First-principles data

HSE06+SOC run on PbS2 [I4/mcm], holes finished: S at carrier concentration 1e+18 cm⁻³ and T = 900 K = -5 uV/K, S at carrier concentration 1e+19 cm⁻³ and T = 900 K = 150 uV/K, S at carrier concentration 1e+20 cm⁻³ and T = 900 K = 100 uV/K
HSE06+SOC run on PdPb2Br6 [P21/c, No. 14], electrons finished: S at carrier concentration 1e+18 cm⁻³ and T = 900 K = -741 uV/K, S at carrier concentration 1e+19 cm⁻³ and T = 900 K = -543 uV/K, S at carrier concentration 1e+20 cm⁻³ and T = 900 K = -344 uV/K, S at carrier concentration 1e+21 cm⁻³ and T = 900 K = -140 uV/K
r2SCAN+SOC run on potassium nonahydridorhenate (K2ReH9) [P-62m, No. 189], holes (remark: The holes are so heavy that they may hop rather than move in bands, which the calculation assumes) finished: S at carrier concentration 1e+18 cm⁻³ and T = 900 K = 808 uV/K, S at carrier concentration 1e+19 cm⁻³ and T = 900 K = 610 uV/K, S at carrier concentration 1e+20 cm⁻³ and T = 900 K = 412 uV/K, S at carrier concentration 1e+21 cm⁻³ and T = 900 K = 213 uV/K
HSE06+SOC run on Li6O(PO4)Cl [F-43m], holes (remark: The holes are so heavy that they may hop rather than move in bands, which the calculation assumes) finished: S at carrier concentration 1e+18 cm⁻³ and T = 900 K = 971 uV/K, S at carrier concentration 1e+19 cm⁻³ and T = 900 K = 773 uV/K, S at carrier concentration 1e+20 cm⁻³ and T = 900 K = 574 uV/K, S at carrier concentration 1e+21 cm⁻³ and T = 900 K = 377 uV/K
r2SCAN+SOC run on CsCl-type GaIr, electrons (remark: The undoped crystal's own electrons and holes change the coefficient by 10 μV/K or more up to 10²¹ per cm³ at 300 K, up to 10²¹ at 600 K and up to 10²¹ at 900 K, and the second set's often at heavier doping and lower temperature too. Those values hang on the overlap, and on giving electrons and holes the same relaxation time) finished: S at carrier concentration 1e+18 cm⁻³ and T = 900 K = -7 uV/K, S at carrier concentration 1e+19 cm⁻³ and T = 900 K = -7 uV/K, S at carrier concentration 1e+20 cm⁻³ and T = 900 K = -8 uV/K, S at carrier concentration 1e+21 cm⁻³ and T = 900 K = -10 uV/K
HSE06+SOC run on orthorhombic PdSe2 [Pbca], holes finished: S at carrier concentration 1e+18 cm⁻³ and T = 900 K = -20 uV/K, S at carrier concentration 1e+19 cm⁻³ and T = 900 K = 285 uV/K, S at carrier concentration 1e+20 cm⁻³ and T = 900 K = 232 uV/K, S at carrier concentration 1e+21 cm⁻³ and T = 900 K = 68 uV/K
r2SCAN+SOC run on AuAg5F6 [C2/m, No. 12], electrons (remark: The undoped crystal's own electrons and holes change the coefficient by 10 μV/K or more up to 10¹⁸ per cm³ at 600 K and up to 10¹⁹ at 900 K, and the second set's often at heavier doping and lower temperature too. Those values hang on the gap, and on giving electrons and holes the same relaxation time. r2SCAN usually makes a gap too narrow. HSE06 gives these bands a gap of 1.76 eV) finished: S at carrier concentration 1e+18 cm⁻³ and T = 900 K = -275 uV/K, S at carrier concentration 1e+19 cm⁻³ and T = 900 K = -376 uV/K, S at carrier concentration 1e+20 cm⁻³ and T = 900 K = -272 uV/K, S at carrier concentration 1e+21 cm⁻³ and T = 900 K = -96 uV/K
HSE06+SOC run on PtFeZr2Sb2 [I-42d, No. 122], electrons finished: S at carrier concentration 1e+18 cm⁻³ and T = 900 K = -797 uV/K, S at carrier concentration 1e+19 cm⁻³ and T = 900 K = -603 uV/K, S at carrier concentration 1e+20 cm⁻³ and T = 900 K = -406 uV/K, S at carrier concentration 1e+21 cm⁻³ and T = 900 K = -216 uV/K
HSE06+SOC run on ThCl4 [I41/a], electrons (remark: The electrons are so heavy that they may hop rather than move in bands, which the calculation assumes) finished: S at carrier concentration 1e+18 cm⁻³ and T = 900 K = -876 uV/K, S at carrier concentration 1e+19 cm⁻³ and T = 900 K = -678 uV/K, S at carrier concentration 1e+20 cm⁻³ and T = 900 K = -480 uV/K, S at carrier concentration 1e+21 cm⁻³ and T = 900 K = -280 uV/K
r2SCAN+SOC run on AlIrFeHf [F-43m, No. 216], holes (remark: The undoped crystal's own electrons and holes change the coefficient by 10 μV/K or more up to 10¹⁹ per cm³ at 600 K and up to 10²⁰ at 900 K, and the second set's often at heavier doping and lower temperature too. Those values hang on the gap, and on giving electrons and holes the same relaxation time. HSE06 gives these bands a gap of 1.40 eV) finished: S at carrier concentration 1e+18 cm⁻³ and T = 900 K = 59 uV/K, S at carrier concentration 1e+19 cm⁻³ and T = 900 K = 130 uV/K, S at carrier concentration 1e+20 cm⁻³ and T = 900 K = 214 uV/K, S at carrier concentration 1e+21 cm⁻³ and T = 900 K = 114 uV/K
r2SCAN+SOC run on Sn2GeF6 [P-1, No. 2], electrons finished: S at carrier concentration 1e+18 cm⁻³ and T = 900 K = -684 uV/K, S at carrier concentration 1e+19 cm⁻³ and T = 900 K = -486 uV/K, S at carrier concentration 1e+20 cm⁻³ and T = 900 K = -291 uV/K, S at carrier concentration 1e+21 cm⁻³ and T = 900 K = -112 uV/K
r2SCAN+SOC run on Li2UO4 [Pnma], electrons (remark: The undoped crystal's own electrons and holes change the coefficient by 10 μV/K or more up to 10¹⁸ per cm³ at 900 K, and the second set's often at heavier doping and lower temperature too. Those values hang on the gap, and on giving electrons and holes the same relaxation time. r2SCAN usually makes a gap too narrow; The electrons are so heavy that they may hop rather than move in bands, which the calculation assumes) finished: S at carrier concentration 1e+18 cm⁻³ and T = 900 K = -857 uV/K, S at carrier concentration 1e+19 cm⁻³ and T = 900 K = -668 uV/K, S at carrier concentration 1e+20 cm⁻³ and T = 900 K = -469 uV/K, S at carrier concentration 1e+21 cm⁻³ and T = 900 K = -268 uV/K